Within r2SCAN with HSE06 band edges, the As$_{\mathrm{Se}}$ defect in monoclinic YCuSe$_2$ (C2/m) (on the 4i (0.38, 0, 0.71) site) is found to have a (1−/0) level relative to the valence band maximum of 0.12 eV and a (1−/0) level's depth below the conduction band minimum of 1.85 eV.
The Nb$_{\mathrm{Mo}}$ defect in hexagonal moly disulfide (MoS$_2$) (P6$_3$/mmc) was studied in HSE06 (remark: The perfect crystal gains by a distortion that a defect or a carrier set off in another calculation, so it is probably unstable at 0 K, and these numbers are for the undistorted form), where its (1−/0) level relative to the valence band maximum equals 0.43 eV and its (1−/0) level's depth below the conduction band minimum equals 1.32 eV.
Within r2SCAN with HSE06 band edges, the V$_{\mathrm{In}}$ defect in orthorhombic InGa$_2$N$_3$ (Cmc2$_1$) (remark: further charges may be stable) is found to have a (0/3+) level relative to the valence band maximum of 0.65 eV, a (0/3+) level's depth below the conduction band minimum of 1.52 eV, a (1−/0) level relative to the valence band maximum of 1.25 eV, a (1−/0) level's depth below the conduction band minimum of 0.91 eV, a (2−/1−) level relative to the valence band maximum of 1.53 eV and a (2−/1−) level's depth below the conduction band minimum of 0.63 eV.
The (Pt$_{\mathrm{Si}}$–H$_{\mathrm{i}}$) defect complex in elemental silicon (Si) was studied in r2SCAN, where its (0/1+) level relative to the valence band maximum equals 0.17 eV and its (1−/0) level relative to the valence band maximum equals 0.53 eV.
The Li$_{\mathrm{Zn}}$ defect in orthorhombic LiZn(CO$_3$)(OH) (Pmn2$_1$) was studied in HSE06 (remark: further charges may be stable), where its (1−/0) level relative to the valence band maximum equals 0.99 eV and its (1−/0) level's depth below the conduction band minimum equals 4.94 eV.
Within DD-RSH-CAM, the Zr$_{\mathrm{Y}}$ defect in orthorhombic Y$_3$GaS$_6$ (Cmc2$_1$) (at (0, 0.1, 0), Wyckoff 4a) is found to have a (0/1+) level relative to the valence band maximum of 2.79 eV, a (0/1+) level's depth below the conduction band minimum of 0.75 eV, a (1−/0) level relative to the valence band maximum of 2.96 eV and a (1−/0) level's depth below the conduction band minimum of 0.58 eV.
Within HSE06, the Os$_{\mathrm{Al}}$ defect in non-crystalline O-Al (40 at.% Al, balance O) (mean across sites) (remark: this method failed its lab check; a learned potential made the glass) is found to have a (1−/0) level relative to the valence band maximum of 3.86 eV and a (1−/0) level's depth below the conduction band minimum of 1.61 eV.
Within DD-RSH-CAM, the V$_{\mathrm{I}}$ defect in laurionite-type lead hydroxide iodide is found to have a (1−/1+) level relative to the valence band maximum of 3.36 eV and a (1−/1+) level's depth below the conduction band minimum of 0.87 eV.
The C$_{\mathrm{P}}$ defect in monoclinic GaAl$_2$P$_3$ (Cc) (at (0.38, 0.25, 0.63), Wyckoff 4a) was studied in r2SCAN with HSE06 band edges, where its (1−/0) level relative to the valence band maximum equals 0.08 eV and its (1−/0) level's depth below the conduction band minimum equals 2.21 eV.
Within HSE06, the Nb$_{\mathrm{i}}$ defect in beta-bismuth orthoniobate (remark: further charges may be stable) is found to have a (0/1+) level relative to the valence band maximum of 3.04 eV, a (0/1+) level's depth below the conduction band minimum of 0.80 eV, a (1−/0) level relative to the valence band maximum of 3.35 eV and a (1−/0) level's depth below the conduction band minimum of 0.50 eV.
Within DD-RSH-CAM, the Ti$_{\mathrm{Y}}$ defect in YAG (yttrium aluminium garnet) is found to have a (0/1+) level relative to the valence band maximum of 3.17 eV, a (0/1+) level's depth below the conduction band minimum of 4.98 eV, a (1−/0) level relative to the valence band maximum of 6.08 eV and a (1−/0) level's depth below the conduction band minimum of 2.06 eV.
The (Li$_{\mathrm{Zn}}$–H$_{\mathrm{i}}$) defect complex in zinc monoselenide (ZnSe) was studied in HSE06, where its (2−/0) level relative to the valence band maximum equals 2.28 eV and its (2−/0) level's depth below the conduction band minimum equals 0.14 eV.
Within DD-RSH-CAM, the Si$_{\mathrm{Al}}$ defect in orthorhombic BaAl$_4$O$_7$ (Pmn2$_1$) (at (0.12, 0.68, 0.48) on the 4b Wyckoff position) is found to have a (1−/1+) level relative to the valence band maximum of 7.48 eV and a (1−/1+) level's depth below the conduction band minimum of 0.90 eV.
The O$_{\mathrm{F}}$ defect in tetragonal AcSF (P4/nmm) was studied in r2SCAN with HSE06 band edges, where its (1−/1+) level relative to the valence band maximum equals 0.78 eV and its (1−/1+) level's depth below the conduction band minimum equals 2.14 eV.
Within PBE0, the (Mg$_{\mathrm{Sc}}$–Mg$_{\mathrm{Sc}}$) defect complex in cubic scandium sesquioxide is found to have a (2−/0) level relative to the valence band maximum of 1.75 eV.
The (O$_{\mathrm{N}}$–S$_{\mathrm{N}}$) defect complex in gallium mononitride (GaN) was studied in HSE06, where its (0/2+) level relative to the valence band maximum equals 3.10 eV and its (0/2+) level's depth below the conduction band minimum equals 0.09 eV.